Computed values

Crystal & Symmetry & Method & Result \\
\hline
monoclinic CsRb₃Cu₂P₂ & Pm, no. 6 & r2SCAN+rVV10 & volume of the unit cell (8 atoms) 234.6 Å³ \\
orthorhombic Pd₅Al₃ & Pbam, no. 55 & r2SCAN & volume of the unit cell (Z = 2) 228.6 Å³; volume per atom 14.29 Å³ \\
rhombohedral LiSbF₆ (lithium hexafluoroantimonate) & R-3, no. 148 & optB86b-vdW & volume of the unit cell (hexagonal axes) 307.0 Å³; number of formula units Z 3 \\
monoclinic Ba₁₂BiV₇O₃₀(O₂) & Cm, no. 8 & r2SCAN & volume of the unit cell (104 atoms) 1678 Å³ \\
monoclinic FeTi₄S₈ & C2/m, no. 12 & r2SCAN & volume of the unit cell 468.8 Å³; number of formula units Z 2; volume per atom 18.03 Å³ \\
orthorhombic AuSi & Immm, no. 71 & MS-PBEl & volume of the unit cell (Z = 4) 141.8 Å³; volume per atom 17.72 Å³ \\
tetragonal RhSn₂ & I4/mcm, no. 140 & HSE06+D3 & volume of the unit cell 222.5 Å³; number of atoms in the cell 12 \\
tetragonal ZrTiN₂ & P4/mmm, no. 123 & PET-OMat-S (machine-learned potential) & volume of the unit cell 44.09 Å³; number of formula units Z 1 \\
Tl2GeS & I-42d & SG4 & volume of the unit cell 475.0 Å³; number of atoms in the cell 16 \\
monoclinic MgIn₂ & C2/m, no. 12 & r2SCAN & volume of the unit cell 290.8 Å³; number of atoms in the cell 12 \\
tetragonal BaPbZr₂O₆ & P4/mmm, no. 123 & SevenNet-l3i5 (machine-learned potential) & volume of the unit cell (10 atoms) 151.8 Å³ \\
monoclinic InGeBi & Cm, no. 8 & SOGGA11 & volume of the unit cell (6 atoms) 153.7 Å³ \\
C54-titanium disilicide & - & PET-OMat-S (machine-learned potential) & volume of the unit cell (24 atoms) 339.4 Å³ \\
hexagonal CaAuAs & P-6m2, no. 187 & PBEsol & volume of the unit cell (Z = 1) 66.67 Å³ \\
tetragonal Tl₄PbTe₃ & I4/mcm, no. 140 & PBEsol & volume of the unit cell 995.7 Å³; number of atoms in the cell 32 \\
La3BiAl2O9 & P4/mmm & PBEsol & volume of the unit cell 192.6 Å³; number of formula units Z 1; volume per atom 12.84 Å³ \\
cubic CeRh₃B & Pm-3m, no. 221 & r2SCAN & volume of the unit cell (Z = 1) 74.50 Å³; volume per atom 14.90 Å³ \\
orthorhombic RuIr & Pmmn, no. 59 & MACE-MPA-0 (machine-learned potential) & volume of the unit cell 56.44 Å³; number of atoms in the cell 4 \\
monoclinic KNa₂N₉ & C2/m, no. 12 & r2SCAN & volume of the unit cell 382.7 Å³; number of atoms in the cell 24 \\
tetragonal InPb₂NbO₆ & P4/mmm, no. 123 & r2SCAN & volume of the unit cell 138.8 Å³; number of atoms in the cell 10 \\
eta2-AlCu & C2/m & r2SCAN & volume of the unit cell 273.5 Å³; number of atoms in the cell 20; volume per atom 13.67 Å³ \\
Al2O3 & R-3 & PBE & volume of the unit cell (hexagonal axes, Z = 6) 276.3 Å³ \\
hexagonal ordered NiSe₀.₅S₀.₅ & P-6m2, no. 187 & SevenNet-0 (machine-learned potential) & volume of the unit cell 56.28 Å³; number of atoms in the cell 4 \\
rhombohedral BaMgTe₂ & R-3m, no. 166 & r2SCAN0 & volume of the unit cell (hexagonal axes, 12 atoms) 408.1 Å³; volume per atom 34.00 Å³ \\